Computed values

According to DFT (PBEsol), HfSc2Pt2Ag3 [Amm2] has a volume of 18.4 Å³ per atom.
According to DFT (r2SCAN), SrCu3O4 [Cmmm] has an elastic constant (C11) of 341 GPa, an elastic constant (C12) of 130 GPa, an elastic constant (C13) of 30.2 GPa, an elastic constant (C22) of 341 GPa, an elastic constant (C23) of 30.9 GPa and an elastic constant (C33) of 79.0 GPa.
At the DFT (r2SCAN) level, bismuth cobaltite [R3m] shows a magnetic moment of 0.46 μB per atom.
According to DFT (r2SCAN), CaCu8P4 [I4/m] has an absorption of a small sphere in water (400 to 700 nm) of 13 μm²/μm³ and an absorption of a small sphere in water (700 to 1350 nm) of 8.1 μm²/μm³.
According to PET-OMat-S (machine-learned potential), Mg4TeSe3 [Pm-3m] has a volume of 22.5 Å³ per atom.
At the DFT (r2SCAN) level, In3Al2P2Sb3 [R3m] (-3% biaxial strain in the (0001) plane) shows a lattice constant a of 4.214 Å, a lattice constant c of 54.05 Å, a density of 4.947 g/cm³, a mean distance to the nearest neighbour of 2.563 Å, a shortest distance from In to its first shell of neighbours of 2.557 Å and a longest distance from In to its first shell of neighbours of 2.828 Å.
According to hybrid DFT (HSE06), BaLaNbVO6 [R-3] has a largest atomic moment of 2.08 μB, a magnetisation of 0.00 T and a lead of parallel spins over the best other order of -32 meV per magnetic atom.
At the DFT (PBEsol) level, SrCuBiF [P4/nmm] shows a lowest optical phonon at the zone centre (negative if imaginary) of 46.27 cm⁻¹.
According to hybrid DFT (HSE06), Ca4Zr3O10 [I4/mmm] has a theoretical smallest direct gap of 5.174 eV.
At the DFT (r2SCAN) level, palladium(II) selenide [P4_2/m] (at 300 K) shows a lattice thermal conductivity within one 100 nm grain (a) of 5.1 W/(m K), a lattice thermal conductivity within one 100 nm grain (b) of 5.1 W/(m K) and a lattice thermal conductivity within one 100 nm grain (c) of 3.5 W/(m K).
According to DFT (r2SCAN), Ni12Sn3Sb [P4/mmm] has a reflectance (450 nm) of 48 %, a reflectance (550 nm) of 63 %, a reflectance (633 nm) of 69 % and a reflectance (650 nm) of 70 %.
At the DFT (r2SCAN) level, BaMgIrO6 [P312] shows a volume of 14.9 Å³ per atom.
At the DFT (r2SCAN) level, the boron 1s core state in tetragonal dimanganese boride (reference: ZrB2, in space group 191) shows a binding energy from the Fermi level of 187.68 eV, a binding energy shift of -0.22 eV, an initial state part of the shift of 0.05 eV and a screening part of the shift of -0.27 eV.
At the hybrid DFT (HSE06) level, RbMnF4·H2O [C2/c] shows a sizes of the largest moments within atomic spheres (Mn) of 3.29 μB. In the lab, RbMnF4(H2O) (phase not stated) shows an ordered moment of 3.46 μB (powder, for Mn, neutron diffraction).
According to PBEsol+DMFT at 600 K, paramagnetic, hematite (ferric oxide) (double counting: following, bands: pbesol, kelvin: 600) has a gap of the paramagnet by DMFT of 3.9 eV, a paramagnet's largest lasting local moment along one axis by DMFT of 4.70 μB and a largest instantaneous local moment along one axis by DMFT of 4.73 μB. When Fe2O3 (α, R-3c) is measured, the band gap is 2.2 eV (pure).
At the DFT (r2SCAN) level, PrRu2Si2 [I4/mmm] shows a mean Bader basin volume (Pr) of 19.2 Å³, a mean Bader basin volume (Ru) of 19.4 Å³ and a mean Bader basin volume (Si) of 14.8 Å³.
At the DFT (r2SCAN) level, HfTa2N [P4/nmm] shows a density of states within about 0.2 eV of the Fermi level of 0.613 states/eV per atom, a shear modulus (Hill average) of 86.93 GPa, a Young's modulus (Hill average) of 231.0 GPa, an elastic constant C11 of 294.9 GPa, an elastic constant C12 of 181.7 GPa and an elastic constant C13 of 177.6 GPa.
At the r2SCAN shifted to the HSE06 gap level, Ag2AlBO4 [I-4] shows a refractive index at long wavelengths of 1.96, an electronic permittivity of 3.82, a refractive index at 589 nm of 2.00, a birefringence at long wavelengths of 0.009, a birefringence at 589 nm of 0.013 and an onset of direct absorption at 1 per μm of 3.06 eV.
At the DFT (r2SCAN) level, Na2CeS3 [C2/m] shows a field gradient Vzz (Ce) of 3.98 ×10²¹ V/m² and a field gradient's asymmetry (Ce) of 0.22.
According to r2SCAN+rVV10, RhPd5 [P4/mmm] has an elongation of the equilibrium shape of 1, a flatness of the equilibrium shape of 1.03, a mean surface energy of the equilibrium shape of 2.07 J/m², a formation energy of a 5 nm particle of 0.264 eV per atom and a sphericity of the equilibrium shape of 0.94.
According to r2SCAN+rVV10, Sm4(HO2)(SeO4)4(OH)3·4H2O [P1] has a shear modulus of 27 GPa and a Young's modulus of 69 GPa.
At the the study of a defect (r2SCAN, against HSE06's band edges) level, H_i in Ag2SiTe3 [Cmc2_1] shows a defect's formation energy in mid-gap, under the growth that favours it of 1.05 eV.
At the DFT (r2SCAN) level, neutral Va_Be in MgBe2Se3 [Cc] (site 4a at 0.5 0.24 0.99, Be-rich) shows a change of net moment of 0.0 μB.
At the DFT (LDA) level, Pt4Ag3Sn [I4/mmm] (remark: doubtful: it includes the strain energy of another functional's geometry) shows a formation energy of -0.09 eV per atom.